Simulation summary

crystal & space group & case & theory & remark & E$_{b}$ (isolated defects minus complex) for Fermi energy at the conduction band edge [eV] \\
\hline
α-quartz SiO2 & P3221 & C on O's site next to Zr on Si's site & HSE & C_O–Zr_Si(-2) has rearranged away from the named sites & 0.97 \\